DFT results

At the r2SCAN level, orthorhombic Ho2 S4 Sr1 (space group Pnma) shows a mean phonon frequency (Sr) of 108 cm-1, a mean phonon frequency (Ho) of 108 cm-1 and a mean phonon frequency (S) of 228 cm-1.

According to r2SCAN, orthorhombic C4 Fe1 Tb2 (space group Ibam) has a mean phonon frequency (Tb) of 125 cm-1, a mean phonon frequency (Fe) of 277 cm-1 and a mean phonon frequency (C) of 606 cm-1.

According to r2SCAN+rVV10, orthorhombic Au1 Se2 Y1 (space group Pmn21) has a mean phonon frequency (Y) of 121 cm-1, a mean phonon frequency (Au) of 61 cm-1 and a mean phonon frequency (Se) of 148 cm-1.

According to r2SCAN, rhombohedral ordered ZnTe0.2Se0.8 (space group R3m) has a mean phonon frequency (Zn) of 145 cm-1, a mean phonon frequency (Te) of 124 cm-1 and a mean phonon frequency (Se) of 156 cm-1.